Calculated properties

Ga4Ni3Sr3 (space group R3m, No. 160) by PBEsol => unit cell volume (hexagonal axes, 30 atoms) 624.9 Å³
Ga6N4PAs (space group P3m1) by r²SCAN+D4 => unit cell volume (12 atoms) 170.2 Å³
HfO5W (space group Pmma, No. 51) by r2SCAN => unit cell volume 175.7 Å³, number of formula units Z 2, volume per atom 12.55 Å³
InMg9Sn2 (space group P4/mmm, No. 123) by SG4 => unit cell volume (Z = 1) 263.7 Å³
Ca3LiO4Tl (space group Cm, No. 8) by PBEsol => unit cell volume 287.2 Å³, number of formula units Z 2
Hg2O12S3Zn2 (space group Cmcm, No. 63) by r²SCAN+rVV10 => unit cell volume (76 atoms) 999.4 Å³, volume per atom 13.15 Å³
CsF4Lu (space group Cmcm, No. 63) by r2SCAN => unit cell volume 510.5 Å³, number of formula units Z 4
Cd4O3Se (space group I-42m, No. 121) by r2SCAN => unit cell volume 298.1 Å³, number of formula units Z 2
Ge2O8SiZr (space group Cmmm, No. 65) by r2SCAN => unit cell volume 235.9 Å³, number of atoms in the cell 24
MoNTa (space group P4/nmm, No. 129) by r2SCAN => unit cell volume 73.98 Å³, number of atoms in the cell 6
Ba4SSe3 (space group P4/mmm, No. 123) by HSE03 => unit cell volume 285.3 Å³, number of formula units Z 1
Cd3Mg3S8Zn2 (space group C2/m, No. 12) by MACE-MPA-0+D3(BJ) (machine-learned potential) => unit cell volume 571.8 Å³, number of atoms in the cell 32
SSe7TiZr3 (space group P3m1, No. 156) by r²SCAN+D3(BJ) => unit cell volume 291.2 Å³, number of atoms in the cell 12
AuBa4CuMg2Sn4 (space group Imm2, No. 44) by PET-OMat-S (machine-learned potential) => unit cell volume 809.2 Å³, number of formula units Z 2
Ti2NbVN4 (space group C2/m) by GFN1-xTB (tight binding) => unit cell volume (Z = 2) 131.3 Å³
HKMg2O12RhSb3 (space group P-1, No. 2) by r2SCAN => unit cell volume 488.4 Å³, number of formula units Z 2
Au2GaAsSe4 (space group I-4) by r2SCAN => unit cell volume 415.6 Å³, number of atoms in the cell 16
Ba6MoO12W (space group R-3, No. 148) by r2SCAN => unit cell volume (hexagonal axes) 1107 Å³, number of formula units Z 3
YTi2Si2 (space group P-3m1) by PET-OMat-S (machine-learned potential) => unit cell volume 104.3 Å³, number of atoms in the cell 5
thallium(I) orthovanadate (space group P6_3, No. 173) by r2SCAN => unit cell volume (Z = 2) 343.8 Å³
HfNb3Se2 (space group Cm, No. 8) by r²SCAN+rVV10 => unit cell volume (Z = 6) 729.0 Å³
Zn2CdHgSe4 (space group P-42m) by Stillinger-Weber (force field) => unit cell volume 201.7 Å³, number of atoms in the cell 8
BOsW (space group C2/m, No. 12) by r2SCAN => unit cell volume (12 atoms) 141.0 Å³
CrFePt3Ni3 (space group P-4m2) by PBE => unit cell volume 105.4 Å³, number of atoms in the cell 8
H5Hg2Zr3 (space group P4/nmm, No. 129) by r²SCAN+rVV10 => unit cell volume (Z = 2) 244.6 Å³, volume per atom 12.23 Å³
Au2AgZn (space group P4/mmm) by HSE06 => unit cell volume (Z = 1) 66.88 Å³, volume per atom 16.72 Å³
Pb2Ta (space group Fddd, No. 70) by SevenNet-l3i5 (machine-learned potential) => unit cell volume 1195 Å³, number of formula units Z 16, volume per atom 24.90 Å³
Ba3Ge2Sr (space group Ibam, No. 72) by r2SCAN => unit cell volume 945.4 Å³, number of atoms in the cell 24
Ge7Hf6Ni16 (space group Fm-3m, No. 225) by r2SCAN => unit cell volume (Z = 4) 1522 Å³
Au2CsGe8Rb5 (space group Pmm2, No. 25) by PBEsol => unit cell volume 521.8 Å³, number of atoms in the cell 16, volume per atom 32.61 Å³
CdZn3O4 (space group Cm) by PBEsol => unit cell volume (16 atoms) 205.9 Å³
Ba2InPPb (space group P2_1/m, No. 11) by PBEsol => unit cell volume (10 atoms) 358.3 Å³